Calculated properties

scheelite HfGeO4, vacancy on the oxygen sublattice by r2SCAN with HSE06 band edges (remark: further charges may be stable) → ZPL position for hole capture by a center of charge +1 3.15 eV, Franck–Condon relaxation energy on hole trapping by the +1 charge state 2.31 eV, avg. phonon energy (h⁺ capture at q = +1) 33 meV, lower limit of the Huang-Rhys parameter for hole capture at q = +1 69.5, classical activation barrier to radiationless hole capture at a centre of charge +1 0.08 eV
Rh3Al (I4/mmm, tetragonal) by r2SCAN meta-GGA → bare conduction-electron plasma energy Ep 3.27 eV, smallest principal value of unscreened ħω_p 3.17 eV, ħω of the lowest plasmon 22.19 eV, −ε′/ε″ (633 nm) 0.26, solar absorptance αs (opaque) 33 %, visible light transmittance of a 10 nm film 14 %
Ca2Pt8Si (Amm2, orthorhombic), (031) surface by r2SCAN meta-GGA → surface energy per unit area 1.6 J/m2
amorphous Al57Zn19Na14Si10 oxide by r2SCAN+rVV10 (remark: a learned potential made the glass) → cv (harmonic, 500 K) 0.891 J/(g K), cv (harmonic, 600 K) 0.934 J/(g K)
Nb3SbTe3 (P63/m) by HSE06 hybrid DFT → theoretical Eg 0.0 eV
ZrV4W (F-43m, cubic), using the TiV4W cell parameters by DFT (PBEsol) → resistivity ρ at 300 K 98 uOhm cm
BiCu6O8 (Fm-3m, cubic) by r2SCAN meta-GGA → atomic volume 13 A^3/atom
CaMnF4 (I4/mcm, tetragonal) by r2SCAN+U → C11 143 GPa, C12 25.4 GPa, C13 32.6 GPa, C33 167 GPa, C44 13.3 GPa, C66 32.6 GPa
MgTaCoIr (F-43m, cubic) by r2SCAN meta-GGA → electron occupation of the 5d subshell per tantalum atom 4.1, centre of gravity of the occupied Ta 5d states with respect to the Fermi energy -3.22 eV, electron occupation of the 3d subshell per cobalt atom 7.8, centre of gravity of the occupied Co 3d states with respect to the Fermi energy -2.34 eV, electron occupation of the 5d subshell per iridium atom 8.1, centre of gravity of the occupied Ir 5d states with respect to the Fermi energy -3.62 eV
LiBaAlSb2 (I-4m2, tetragonal) by PET-OMat-S (machine-learned potential) (remark: without LO-TO splitting) → ω_max(Γ) 328 cm-1
a-ZnSnGeWOx (Zn:Sn:Ge:W = 46:23:17:14) by r2SCAN+rVV10 (remark: a learned potential made the glass) → amorphous limit of thermal conductivity (Cahill–Pohl) at room temperature 0.85 W/mK, high-T Cahill-Watson-Pohl minimum thermal conductivity 0.94 W/mK, longitudinal speed of sound 4.62 km s⁻¹, vT 2.32 km s⁻¹
Hg4S3Se (I4/mmm), on the lattice of Cd4S3Se by HSE06 hybrid DFT (remark: without LO-TO splitting) → ω_max(Γ) 244 cm-1